DFT results

When In8 Mg4 Ni3 (space group P-4m2) is calculated with DFT (r2SCAN), the unit-cell volume (Z = 1) is 308.4 Å³. When O6 Pb2 Ta1 Ti1 (space group Fm-3m) is calculated with SevenNet-0 (machine-learned potential), the unit-cell volume (40 atoms) is 527.2 Å³.